Simulation summary

formula, symmetry, case, functional, HSE06+G0W0 band gap [eV], smallest direct QP gap between same-spin bands from one-shot GW on HSE06 [eV], "CBM exchange splitting (G0W0, HSE06 starting point) [eV]", valence band edge spin splitting (HSE06+G0W0) [eV]
AgNiF3, R-3, start: HSE06, G₀W₀@HSE06, 5.31, 5.32, 0.08, 0.00